Simulation summary

D022 TaPt3 [I4/mmm] / MACE-MPA-0 (machine-learned potential) / cell volume V 127.1 Å³ / number of formula units Z 2
Zr2S [Pnnm] / r²SCAN / cell volume V (Z = 12) 672.1 Å³
monoclinic CuHgO2 [C2/m] / r²SCAN (remark: doubtful) / cell volume V (Z = 2) 110.2 Å³
rhombohedral Si3C [R3m] / GGA-PBE / cell volume V (hexagonal axes) 177.8 Å³ / number of formula units Z 3